Task: estimate the PBEsol result for HHoO (space group F-43m).
Answer: unit-cell volume (Z = 4) 141.7 Å³

Task: estimate the r²SCAN result for Hf2CH2 (space group P-3m1).
Answer: cell volume (Z = 1) 50.80 Å³

Task: estimate the r²SCAN result for CoMnSi$_4$ (space group P4/mmm).
Answer: unit cell volume 75.60 Å³ and number of formula units Z 1

Q: What does r²SCAN+rVV10 give for Cd$_2$Sb$_2$Sr (space group P-3m1)?
A: The cell volume is 151.1 Å³ and the number of atoms in the cell is 5.

Task: estimate the r²SCAN+SOC result for CaCd$_3$O$_4$ (space group Pm-3m).
Answer: volume of the unit cell 105.4 Å³ and number of formula units Z 1

Task: estimate the r²SCAN result for O$_8$Pb$_2$Ti$_3$ (space group C2/m).
Answer: cell volume V 361.1 Å³ and number of formula units Z 2

Task: estimate the SevenNet-l3i5+D3(BJ) (machine-learned potential) result for BaTiO$_3$ (barium titanate) (space group Amm2).
Answer: volume of the unit cell (Z = 2) 131.4 Å³ and volume per atom 13.14 Å³

Task: estimate the r²SCAN+rVV10 result for BeGa$_2$O$_4$ (space group Pnma).
Answer: unit cell volume (Z = 4) 250.9 Å³

Task: estimate the MACE-MPA-0 (machine-learned potential) result for Ba$_2$O$_9$Sn$_3$Sr (space group Cmmm).
Answer: conventional cell volume 431.6 Å³ and number of formula units Z 2

Task: estimate the PET-MAD-S 1.6 (machine-learned potential) result for LiZnC12 (space group P6/mmm).
Answer: unit cell volume 174.1 Å³ and number of atoms in the cell 14

Q: What does r²SCAN give for CaCd$_4$Sb$_4$Sr (space group C2/m)?
A: The cell volume V (20 atoms) is 598.0 Å³ and the volume per atom is 29.90 Å³.

Q: What does r²SCAN+rVV10 give for KMg4As3 (space group P4/mmm)?
A: The cell volume V is 200.3 Å³ and the number of formula units Z is 1.

Q: What does r²SCAN give for RbK2RhH6 (space group Fm-3m)?
A: The volume of the unit cell (40 atoms) is 616.4 Å³ and the volume per atom is 15.41 Å³.

Q: What does PBEsol give for Na2TeBr6 (space group Fm-3m)?
A: The volume of the unit cell (Z = 4) is 1156 Å³.

Task: estimate the r²SCAN0 result for stillwellite-type barium borophosphate.
Answer: volume of the conventional unit cell (Z = 3) 304.3 Å³

Task: estimate the PET-MAD-S 1.6 (machine-learned potential) result for Cd$_4$S$_3$Se (space group R-3m).
Answer: unit cell volume (hexagonal axes) 500.5 Å³, number of atoms in the cell 24 and volume per atom 20.85 Å³

Task: estimate the PBEsol result for CNRuTi (space group P4/mmm).
Answer: unit-cell volume 38.60 Å³ and number of formula units Z 1

Q: What does WC give for Ba$_2$HfOS$_3$ (space group Immm)?
A: The volume of the conventional unit cell is 331.5 Å³, the number of atoms in the cell is 14 and the volume per atom is 23.68 Å³.

Q: What does r²SCAN give for CuO$_7$P$_2$Zn (space group C2)?
A: The unit cell volume (Z = 2) is 238.5 Å³.

Q: What does r²SCAN give for Sc3Zr2In4 (space group C2/m)?
A: The volume of the unit cell (Z = 2) is 406.4 Å³.

Task: estimate the r²SCAN result for ScZrTa3Os5 (space group R3m).
Answer: unit cell volume (hexagonal axes) 487.2 Å³ and number of atoms in the cell 30

Q: What does PBEsol give for BrH$_3$Pb$_2$ (space group P-3m1)?
A: The unit-cell volume (6 atoms) is 102.5 Å³.

Q: What does PET-OMAD-S (machine-learned potential) give for Ca$_2$Cd$_3$MgSb$_4$ (space group Cm)?
A: The cell volume is 555.0 Å³ and the number of atoms in the cell is 20.

Q: What does PET-OMat-S (machine-learned potential) give for Br$_2$NaRb (space group R-3m)?
A: The unit cell volume (hexagonal axes) is 417.4 Å³ and the number of atoms in the cell is 12.